First-principles data

Calculations on O3 Ru1 Ti1 (space group R-3, No. 148) with r2SCAN yield a unit cell volume (hexagonal axes, Z = 6) of 313.3 Å³.
With r2SCAN, we obtain for Zr4Zn (space group I4/m) a unit cell volume (10 atoms) of 213.2 Å³.
With r2SCAN, we obtain for Mo1 Pd4 W1 (space group P4/mmm, No. 123) a unit cell volume of 90.29 Å³ and a number of atoms in the cell of 6.
Calculations on Mn1 Rb1 Se2 (space group C2/c, No. 15) with SevenNet-0 (machine-learned potential) yield a unit cell volume (Z = 4) of 508.8 Å³ and a volume per atom of 31.80 Å³.
Calculations on Cd1 Hg4 Te6 Zn1 (space group Cm, No. 8) with PET-OMat-S (machine-learned potential) yield a unit cell volume (24 atoms) of 852.3 Å³ and a volume per atom of 35.51 Å³.
With r2SCAN, we obtain for Mo2 Nb2 S1 Se5 (space group Pm, No. 6) a unit cell volume (10 atoms) of 197.2 Å³.
Calculations on Hf1 Ru1 Sc4 (space group P4/mmm, No. 123) with optB88-vdW yield a unit cell volume of 128.8 Å³, a number of formula units Z of 1 and a volume per atom of 21.46 Å³.
Calculations on O2 Rb2 Sn1 (space group P212121, No. 19) with r²SCAN+rVV10 yield a unit cell volume of 471.8 Å³ and a number of atoms in the cell of 20.